Calculated properties

Compound & Space group & Theory & Result \\
\hline
Dy2O3 & P-3m1 & r2SCAN+rVV10 & cell volume (5 atoms) 66.50 Å³ \\
ZnSnSb2 & I-42d & HISS & unit cell volume 497.8 Å³; number of atoms in the cell 16 \\